Computed values

| Formula | Symmetry | Theory | Result |
|---|---|---|---|
| ErSi2 | P6/mmm | PBE0 | cell volume V (Z = 1) 55.23 Å³ |
| delafossite CuGaO2 | R-3m | r2SCAN+U | conventional cell volume (hexagonal axes) 131.0 Å³; number of formula units Z 3 |
| Ti2AgGa | P4/mmm | r2SCAN meta-GGA | volume of the conventional unit cell 65.16 Å³; number of formula units Z 1 |
| Sb3TeSe2 | P-3m1, No. 164 | r2SCAN+rVV10 | volume of the unit cell (Z = 2) 353.9 Å³; volume per atom 29.49 Å³ |
| Ga2MoAs4 | P-6m2, No. 187 | r2SCAN meta-GGA | cell volume V 150.7 Å³; number of formula units Z 1 |
| MoW3S8 | Pmm2, No. 25 | PBE+D3(BJ) | cell volume 208.6 Å³; number of formula units Z 1 |
| ilmenite-type SnMgO3 | R-3, No. 148 | DFT-LDA | volume of the unit cell (hexagonal axes) 335.2 Å³; number of atoms in the cell 30; volume per atom 11.17 Å³ |
| Pt2PdCo3 | Amm2, No. 38 | PET-OMat-S (machine-learned potential) | conventional cell volume 160.9 Å³; number of formula units Z 2 |
| Fe2Pt2Ni3 | I4/mmm | MACE-MPA-0 (machine-learned potential) | unit-cell volume (Z = 2) 179.6 Å³ |
| Al2HgSe2 | C2/m, No. 12 | DFT-LDA | unit cell volume (10 atoms) 253.2 Å³ |
| Pd3Pb2Ge | R-3m, No. 166 | SevenNet-0 (machine-learned potential) | unit cell volume (hexagonal axes) 354.5 Å³; number of formula units Z 3; volume per atom 19.69 Å³ |
| TaMo2Si6 | C222 | PET-OMat-S (machine-learned potential) | unit cell volume 250.3 Å³; number of atoms in the cell 18 |
| CrMgO3 | R-3, No. 148 | MACE-MPA-0 (machine-learned potential) | unit cell volume (hexagonal axes) 306.7 Å³; number of formula units Z 6 |
| BiAg2AsS4 | C2/m, No. 12 | PET-OMat-S+D3(BJ) (machine-learned potential) | cell volume V (16 atoms) 318.6 Å³; volume per atom 19.91 Å³ |
| TiSiO4 | I41md | r2SCAN+rVV10 | unit cell volume 216.6 Å³; number of atoms in the cell 24; volume per atom 9.027 Å³ |
| ZrHf3S8 | I-42m, No. 121 | PET-OMAD-S (machine-learned potential) | cell volume (24 atoms) 480.6 Å³ |
| BaZn | Pm-3m | MACE-MPA-0 (machine-learned potential) | unit cell volume (2 atoms) 69.14 Å³ |
| pyrite-type RhSe2 | Pa-3 | DFT (PBEsol) | cell volume V (12 atoms) 215.0 Å³ |
| NiLaSbH2 | P63/mmc, No. 194 | r2SCAN meta-GGA | volume of the conventional unit cell 146.8 Å³; number of formula units Z 2 |
| BaCaLa2Te4 | P2/m | r2SCAN+rVV10 | cell volume V 282.8 Å³; number of atoms in the cell 8; volume per atom 35.35 Å³ |
| InLiF4 | Pbcn, No. 60 | DFT (PBEsol) | unit cell volume 279.5 Å³; number of atoms in the cell 24 |
| SnS2 | Fd-3m | r2SCAN+D3(BJ) | unit cell volume (Z = 16) 1110 Å³ |
| Sc2F3Br3 | R3, No. 146 | PBE+D3(BJ) | cell volume V (hexagonal axes) 555.0 Å³; number of formula units Z 3 |
| Sn2CGe | P3m1 | DFT (PBEsol) | volume of the conventional unit cell (4 atoms) 86.55 Å³; volume per atom 21.64 Å³ |